DFT results

We ran r²SCAN+rVV10 on C5H3AgN6 [P2_1/c, no. 14] and found that its mean Bader atomic volume of silver is 19.6 Å3, its mean Bader atomic volume of carbon is 8.4 Å3, its mean Bader atomic volume of nitrogen is 12.3 Å3 and its mean Bader atomic volume of hydrogen is 5.7 Å3. When InTi2Sc [Cmcm, no. 63] is calculated with DFT-r2SCAN, the mean Bader atomic volume of scandium is 12.8 Å3, the mean Bader atomic volume of titanium is 18.0 Å3 and the mean Bader atomic volume of indium is 32.1 Å3. When FeC2O4·2H2O [C2/c] is calculated with r²SCAN+U+rVV10, the mean Bader atomic volume of iron is 10.1 Å3, the mean Bader atomic volume of hydrogen is 1.6 Å3, the mean Bader atomic volume of carbon is 5.0 Å3 and the mean Bader atomic volume of oxygen is 15.3 Å3. We ran DFT-r2SCAN on PdLa3Ge3 [Imm2, no. 44] and found that its mean Bader atomic volume of lanthanum is 24.6 Å3, its mean Bader atomic volume of palladium is 23.5 Å3 and its mean Bader atomic volume of germanium is 27.1 Å3. We ran r²SCAN+U on ziesite (copper pyrovanadate) and found that its mean Bader atomic volume of copper is 10.8 Å3, its mean Bader atomic volume of vanadium is 7.5 Å3 and its mean Bader atomic volume of oxygen is 15.7 Å3. When VIn2O5 [Cmcm, no. 63] is calculated with r²SCAN+U, the mean Bader atomic volume of indium is 12.8 Å3, the mean Bader atomic volume of vanadium is 7.2 Å3 and the mean Bader atomic volume of oxygen is 14.5 Å3. When MnCaBaS3 [Pnma, no. 62] is calculated with DFT-r2SCAN, the mean Bader atomic volume of barium is 26.3 Å3, the mean Bader atomic volume of calcium is 14.3 Å3, the mean Bader atomic volume of manganese is 13.1 Å3 and the mean Bader atomic volume of sulfur is 31.0 Å3. We ran DFT-r2SCAN on PuNi2Rb2S4 [C2/m, no. 12] and found that its mean Bader atomic volume of rubidium is 27.1 Å3, its mean Bader atomic volume of nickel is 12.8 Å3, its mean Bader atomic volume of plutonium is 19.3 Å3 and its mean Bader atomic volume of sulfur is 27.8 Å3. We ran DFT-r2SCAN on Mn2Pd6B [P4/mmm] and found that its mean Bader atomic volume of manganese is 11.8 Å3, its mean Bader atomic volume of palladium is 16.8 Å3 and its mean Bader atomic volume of boron is 5.7 Å3. When UH2Br2 [C2/m] is calculated with r²SCAN+rVV10, the mean Bader atomic volume of uranium is 17.8 Å3, the mean Bader atomic volume of hydrogen is 5.2 Å3 and the mean Bader atomic volume of bromine is 30.8 Å3. We ran r²SCAN+rVV10 on FeNbTe2 [P21/c] and found that its mean Bader atomic volume of iron is 12.6 Å3, its mean Bader atomic volume of niobium is 15.4 Å3 and its mean Bader atomic volume of tellurium is 33.6 Å3. When Ca3BaTe4 [P6_3/mmc, no. 194] is calculated with r²SCAN+rVV10, the mean Bader atomic volume of barium is 29.6 Å3, the mean Bader atomic volume of calcium is 15.0 Å3 and the mean Bader atomic volume of tellurium is 50.3 Å3. We ran DFT-r2SCAN on Ca2RhGa12 [P4/mmm] and found that its mean Bader atomic volume of calcium is 14.5 Å3, its mean Bader atomic volume of rhodium is 20.2 Å3 and its mean Bader atomic volume of gallium is 19.8 Å3. When La3SbSe6 [Cmc21] is calculated with r²SCAN+rVV10, the mean Bader atomic volume of lanthanum is 22.3 Å3, the mean Bader atomic volume of antimony is 26.6 Å3 and the mean Bader atomic volume of selenium is 34.8 Å3. We ran DFT-r2SCAN on CuRhNb2 [P4/mmm, no. 123] and found that its mean Bader atomic volume of niobium is 14.3 Å3, its mean Bader atomic volume of rhodium is 18.4 Å3 and its mean Bader atomic volume of copper is 13.6 Å3. We ran r²SCAN+rVV10 on K3Ta2AsSe11 [Cc] and found that its mean Bader atomic volume of potassium is 22.0 Å3, its mean Bader atomic volume of tantalum is 13.3 Å3, its mean Bader atomic volume of arsenic is 24.1 Å3 and its mean Bader atomic volume of selenium is 32.0 Å3. When TlLiNaCl3 [P2_1/m, no. 11] is calculated with r²SCAN+rVV10, the mean Bader atomic volume of sodium is 9.0 Å3, the mean Bader atomic volume of lithium is 3.5 Å3, the mean Bader atomic volume of thallium is 31.3 Å3 and the mean Bader atomic volume of chlorine is 33.9 Å3. We ran DFT-r2SCAN on Al14V [P4_2/mnm, no. 136] and found that its mean Bader atomic volume of vanadium is 14.7 Å3 and its mean Bader atomic volume of aluminum is 15.9 Å3. When Sc4Ag3Zn [P4/mmm] is calculated with DFT-r2SCAN, the mean Bader atomic volume of scandium is 12.2 Å3, the mean Bader atomic volume of silver is 27.6 Å3 and the mean Bader atomic volume of zinc is 24.8 Å3. When C4HCl2NO2 [P2_1/c, no. 14] is calculated with r²SCAN+rVV10, the mean Bader atomic volume of carbon is 7.1 Å3, the mean Bader atomic volume of hydrogen is 2.3 Å3, the mean Bader atomic volume of oxygen is 18.3 Å3, the mean Bader atomic volume of nitrogen is 14.5 Å3 and the mean Bader atomic volume of chlorine is 28.5 Å3. We ran DFT-r2SCAN on In3Nb4Y2C3 [C2/c, no. 15] and found that its mean Bader atomic volume of yttrium is 15.5 Å3, its mean Bader atomic volume of niobium is 15.1 Å3, its mean Bader atomic volume of indium is 26.3 Å3 and its mean Bader atomic volume of carbon is 13.5 Å3. We ran r²SCAN+rVV10 on BaEuHgTe3 [Cmcm] and found that its mean Bader atomic volume of barium is 29.1 Å3, its mean Bader atomic volume of europium is 21.5 Å3, its mean Bader atomic volume of mercury is 27.0 Å3 and its mean Bader atomic volume of tellurium is 44.1 Å3. When Ni6TiGe [P4/mmm, no. 123] is calculated with DFT-r2SCAN, the mean Bader atomic volume of titanium is 8.7 Å3, the mean Bader atomic volume of nickel is 11.4 Å3 and the mean Bader atomic volume of germanium is 12.5 Å3. We ran r²SCAN+U on VAlInF6 [P312, no. 149] and found that its mean Bader atomic volume of indium is 31.4 Å3, its mean Bader atomic volume of aluminum is 3.0 Å3, its mean Bader atomic volume of vanadium is 11.1 Å3 and its mean Bader atomic volume of fluorine is 15.4 Å3.